First-principles data

Hg2Pt3O8 in No. 166 by r²SCAN => cell volume per atom 13.4 Å^3/atom
Pd3Ag2Ga8 in No. 10 by r²SCAN => volume-normalized absorption cross section of a small nanosphere in water (400–700 nm) 14 μm²/μm³, volume-normalized absorption cross section of a small nanosphere in water (700–1350 nm) 3.5 μm²/μm³
Sr2Zn2Sb3 in No. 12 by HSE => computed band gap 0.39 eV
LuCo3 in No. 166 by r²SCAN0 => cell volume per atom 15.4 Å^3/atom